First-principles data

BaCd2 (space group P6/mmm, No. 191) by DFT-PBEsol -> unit cell volume (3 atoms) 91.56 Å³
CdHgSe2 (space group P-4m2, No. 115) by DFT-PBE -> unit cell volume 120.9 Å³, number of formula units Z 1
KAlV3O8 (space group Cm) by r2SCAN+U -> unit cell volume (Z = 2) 281.6 Å³, volume per atom 10.83 Å³
NiAuIn (space group Imma) by SevenNet-0 (machine-learned potential) (remark: doubtful: it relaxed to a cell whose proportions differ from the given one's by over 8%) -> unit cell volume 221.2 Å³, number of formula units Z 4
In3AsSb2 (space group Imm2, No. 44) by DFT-PBEsol -> unit cell volume 389.0 Å³, number of formula units Z 2, volume per atom 32.41 Å³
Ga4SbAs2P (space group P-42m, No. 111) by DFT-PBEsol -> unit cell volume (8 atoms) 187.2 Å³, volume per atom 23.39 Å³
Ge2Sb2Se2Te3 (space group Cm, No. 8) by PET-OMat-S (machine-learned potential) -> unit cell volume (18 atoms) 554.1 Å³, volume per atom 30.79 Å³
PdPtNi2GeSi (space group P4mm, No. 99) by DFT-PBEsol -> unit cell volume 77.37 Å³, number of atoms in the cell 6
Mg2Cu (space group Fddd) by revPBE+D3 -> unit cell volume (48 atoms) 803.0 Å³
Sn3Se5 (space group P21/m, No. 11) by r2SCAN+rVV10 -> unit cell volume 428.3 Å³, number of formula units Z 2
SnSi9 (space group Imm2, No. 44) by DFT-PBEsol -> unit cell volume (20 atoms) 424.8 Å³
Ba2GaTaO6 (space group P4/mmm, No. 123) by MACE-MPA-0 (machine-learned potential) -> unit cell volume 138.3 Å³, number of formula units Z 1, volume per atom 13.83 Å³
La5Ag (space group P4/mmm) by vdW-DF-cx -> unit cell volume 187.3 Å³, number of formula units Z 1
LuBi3O6 (space group P2/c, No. 13) by DFT (r2SCAN) -> unit cell volume (Z = 2) 338.2 Å³, volume per atom 16.91 Å³
SnWTe4 (space group P-6m2) by rev-vdW-DF2 -> unit cell volume (6 atoms) 168.6 Å³
FeCoNi2 (space group P4/mmm, No. 123) by DFT-PBEsol -> unit cell volume 42.28 Å³, number of formula units Z 1
CsTeO2F (space group Cm, No. 8) by r2SCAN+rVV10 -> unit cell volume (Z = 2) 203.4 Å³
BaAgP (space group P63/mmc, No. 194) by PET-OMat-S (machine-learned potential) -> unit cell volume 159.8 Å³, number of formula units Z 2, volume per atom 26.63 Å³
ScCuIn (space group P63/mmc, No. 194) by HSEsol -> unit cell volume 110.4 Å³, number of formula units Z 2
tetragonal germanium phosphide by SevenNet-0 (machine-learned potential) -> unit cell volume 75.41 Å³, number of formula units Z 2
NaAlF4 (sodium tetrafluoroaluminate) (space group Cmcm, No. 63) by DFT-PBEsol -> unit cell volume 287.8 Å³, number of atoms in the cell 24, volume per atom 11.99 Å³
Pb2SnHfO6 (space group R3m, No. 160) by SevenNet-0 (machine-learned potential) -> unit cell volume (hexagonal axes, 30 atoms) 431.7 Å³, volume per atom 14.39 Å³
MnPbO4 (space group Cmmm) by DFT-PBE -> unit cell volume 144.7 Å³, number of formula units Z 2
CuP15 (space group P-1) by r2SCAN+rVV10 -> unit cell volume (32 atoms) 628.2 Å³